Calculated properties

## Sn3Mo2Ge [No. 42]
HSEsol results
conventional cell volume: 456.6 Å³
number of formula units Z: 4

## NbULiO6 [No. 14]
r2SCAN meta-GGA results
volume of the conventional unit cell: 489.2 Å³
number of atoms in the cell: 36

## zinc tin trioxide [No. 62]
GGA-PBEsol results
cell volume V (Z = 4): 221.0 Å³

## Nb3W4 [No. 166]
HSE06 hybrid DFT results
unit cell volume (hexagonal axes): 347.3 Å³
number of atoms in the cell: 21

## ZnFr4As2 [No. 166]
rVV10 results
unit cell volume (hexagonal axes): 996.7 Å³
number of formula units Z: 3

## AgAsSe2 [No. 166]
DFT-LDA results
unit cell volume (hexagonal axes): 239.6 Å³
number of atoms in the cell: 12

## NiSc2Sb [No. 38]
DFT-LDA results
unit-cell volume (Z = 2): 150.3 Å³

## LaAgOS [P3m1]
PW91 results
unit-cell volume (Z = 1): 89.33 Å³

## lanthanum hexaboride [No. 221]
GGA-PBEsol results
volume of the unit cell: 70.49 Å³
number of atoms in the cell: 7

## Zr4PdAu [I422]
GGA-PBEsol results
volume of the unit cell (12 atoms): 240.2 Å³
volume per atom: 20.01 Å³

## BiSnIn5 [No. 123]
r2SCAN meta-GGA results
unit cell volume (Z = 1): 201.3 Å³

## HfScB4 [No. 51]
r2SCAN meta-GGA results
volume of the unit cell (Z = 2): 119.4 Å³

## PtPd2Al [P4/mmm]
PET-MAD-S 1.6 (machine-learned potential) results
conventional cell volume: 58.47 Å³
number of atoms in the cell: 4

## InAlSbAs [P3m1]
DFT-LDA results
unit cell volume: 111.6 Å³
number of formula units Z: 1

## YGe3 [No. 63]
HSE06 hybrid DFT results
volume of the conventional unit cell: 328.4 Å³
number of formula units Z: 4

## Ba2Sr2SnS5 [Cm]
DFT-LDA results
volume of the unit cell: 550.0 Å³
number of atoms in the cell: 20

## Re [P63/mmc]
WC results
unit cell volume: 58.58 Å³
number of atoms in the cell: 4

## Hf5Ni3 [P4/mmm]
SevenNet-0 (machine-learned potential) results
unit cell volume (8 atoms): 140.6 Å³
volume per atom: 17.57 Å³

## ScInAlN3 [Imm2]
MACE-MPA-0 (machine-learned potential) results
cell volume V: 132.4 Å³
number of atoms in the cell: 12

## NiPtCd2Al8 [P2/m]
MACE-MPA-0 (machine-learned potential) results
unit cell volume: 222.8 Å³
number of formula units Z: 1

## Al2In2PbSrTe8 [No. 89]
OFR2 results
cell volume: 471.6 Å³
number of atoms in the cell: 14
volume per atom: 33.68 Å³

## AmF2 [No. 62]
r2SCAN meta-GGA results
unit-cell volume (Z = 4): 184.0 Å³

## MoZr5N6 [No. 12]
r2SCAN meta-GGA results
unit cell volume: 281.5 Å³
number of formula units Z: 2

## D022 tantalum trialuminide
GGA-PBE results
volume of the conventional unit cell (8 atoms): 127.4 Å³

## BiCuBa [No. 194]
r2SCAN+rVV10 results
unit cell volume (Z = 2): 181.5 Å³

## Rb4Au7Sn2 [R-3m]
GGA-PBEsol results
unit-cell volume (hexagonal axes, Z = 3): 1161 Å³
volume per atom: 29.76 Å³

## PbZnSe2 [R3m]
GGA-PBEsol results
volume of the conventional unit cell (hexagonal axes): 348.3 Å³
number of atoms in the cell: 12

## In2Ag3 [No. 166]
PET-MAD-S 1.6 (machine-learned potential) results
unit cell volume (hexagonal axes, Z = 3): 297.8 Å³
volume per atom: 19.85 Å³

## GaAlIn3Sb5 [No. 8]
GGA-PBEsol results
unit cell volume: 643.8 Å³
number of atoms in the cell: 20

## PdCoK2F6 [No. 83]
r2SCAN+U results
unit cell volume: 143.8 Å³
number of atoms in the cell: 10
volume per atom: 14.38 Å³

## ZnHg2Ba2 [No. 71]
r2SCAN+rVV10 results
volume of the conventional unit cell (Z = 2): 321.9 Å³
volume per atom: 32.19 Å³

## Fe6ZnSi [R-3m]
GGA-PBEsol results
cell volume (hexagonal axes, Z = 3): 263.7 Å³